r2SCAN predicts that orthorhombic Sr$_3$Au$_9$Ga$_2$ [Immm, #71] has a free-carrier plasma energy without interband screening of 4.32 eV, a minimum unscreened plasma energy over polarizations of 3.83 eV, a localized surface plasmon resonance quality factor −ε$_1$/ε$_2$ at 633 nm of 0.64, a total solar absorptance of an opaque surface of 33 %, a fraction of daylight transmitted by a 10-nm-thick film of 31 % and a spectral width of the indefinite-permittivity range of 0.00 eV. RPBE predicts that a Hf$_2$AlC MAX phase(0001) slab [P6$_3$/mmc, #194] (remark: on the Hf side of (0001), next to Hf) has a dissociative adsorption barrier of gas-phase CH$_4$ (RPBE) of 0.865 eV, a transition-state energy E$_{TS}$ for dissociative adsorption of CH$_4$ with the RPBE functional of 0.87 eV and a final-state energy E$_{FS}$ for CH$_4$ dissociation (adjacent fragments, RPBE) of -1.77 eV. r²SCAN+rVV10 shifted to the HSE06 gap predicts that orthorhombic Cs$_3$KCl$_4$ [Cmmm, #65] has a long-wavelength index of refraction of 1.57, an electronic part of the relative permittivity (ε$_{el}$) of 2.47, a RI at 589 nm of 1.59, a birefringence Δn at long wavelengths of 0.001, a Δn at 589 nm of 0.001 and a V$_d$ of 49. r2SCAN predicts that orthorhombic Al$_5$Si [Cmmm, #65] has an Al 3p contribution to N(E$_F$) in states per eV per Al atom of 0.23 and a Si 3p contribution to N(E$_F$) in states per eV per Si atom of 0.25. HSE06 with spin–orbit coupling gives electrons in monoclinic Ag$_2$InGaTe$_2$Se$_2$ [C2, #5] a highest power factor normalised by the relaxation time at 300 K of 1.2 ×10¹⁰ W/(m K² s), a highest power factor normalised by the relaxation time at 600 K of 3.3 ×10¹⁰ W/(m K² s) and a highest power factor normalised by the relaxation time at 900 K of 6.0 ×10¹⁰ W/(m K² s). r2SCAN predicts that rhombohedral NaSr$_3$PdO$_6$ [R$\bar{3}$c, #167] (remark: metallic, and in good metals electrons carry most of the heat) has a K/G of 1.91, a longitudinal sound velocity of 5.75 km s⁻¹, a sound velocity v$_T$ (shear mode) of 3.19 km s⁻¹, an average sound velocity of 3.56 km s⁻¹, a θ$_D$ of 440 K and a lower limit of lattice thermal conductivity of 1.2 W/m·K. r²SCAN0 gives monoclinic ThZrO$_4$ [P2/c, #13] an average volume per atom of 13.4 A^3/atom. HSE06 gives trigonal ScInAl$_2$O$_6$ [P$\bar{3}$m1, #164] (at 4 GPa) a relative volume variation of -1.806 %. r²SCAN+U shifted to the HSE06 gap gives rhombohedral K$_6$Na$_2$MnW$_6$O$_{24}$·12H$_2$O [R$\bar{3}$m, #166] an ordinary refractive index at 589 nm of 1.77 and a refractive index n in the crystallographic c direction at λ = 589 nm of 1.76. r²SCAN with spin–orbit coupling predicts that orthorhombic K$_3$Sb(NO$_3$)$_3$F$_3$ [Cmc2$_1$, #36] has a spin splitting of the valence band of 0.00 meV and a SOC-induced conduction-band spin splitting of 0.00 meV. GW (G0W0@PBEsol) gives a neutral vacancy on the O sublattice (3-fold site) in tetragonal Zr$_3$TiO$_8$ [I$\bar{4}$2m, #121] (24-atom cell) a computed largest E$_g$ near the Fermi energy of 2.584 eV and a computed E$_{LUMO}$ − E$_{HOMO}$ of 1.796 eV. HSE06 predicts that O substituting for As in orthorhombic NaCdAs [Pnma, #62] has a (+/0) donor level above the valence band of 0.23 eV and a donor ionization energy (+/0) of 0.00 eV.